PBEsol run on orthorhombic Sn5C in #69 finished: ΔEf = 0.7 eV per atom